crystal & symmetry & theory & result \\
\hline
TlSrPuCl$_{6}$ & No. 163 & r²SCAN+U & site-resolved magnetic moment (Pu) 4.72 μB \\
Fe$_{2}$OF$_{3}$ & No. 74 & r²SCAN+U & site-resolved magnetic moment (O) 0.21 μB \\
HfTi3Ni2 & Cmcm & r2SCAN & site-resolved magnetic moment (Hf) -0.12 μB; site-resolved magnetic moment (Ni) -0.06 μB \\
V$_{4}$CoRu$_{5}$ & No. 123 & r2SCAN & site-resolved magnetic moment (Co) 2.19 μB \\
ZrRh$_{4}$Sn$_{3}$ & No. 139 & r2SCAN & site-resolved magnetic moment (Rh) 0.21 μB \\
Gd$_{2}$Pd$_{3}$PtSn$_{2}$ & No. 156 & r2SCAN & site-resolved magnetic moment (Pt) -0.04 μB \\
LuCoI & No. 164 & r²SCAN+rVV10 & site-resolved magnetic moment (Lu) -0.12 μB; site-resolved magnetic moment (Co) 1.57 μB \\
MnFe4Ga & P-1 & r2SCAN & site-resolved magnetic moment (Mn) 3.43 μB; site-resolved magnetic moment (Ga) -0.12 μB \\
KPuO(AsO$_{4}$) & No. 15 & r2SCAN & site-resolved magnetic moment (Pu) 3.46 μB \\
Fe$_{6}$Al$_{2}$C & No. 123 & r2SCAN & site-resolved magnetic moment (Al) -0.04 μB; site-resolved magnetic moment (C) -0.04 μB \\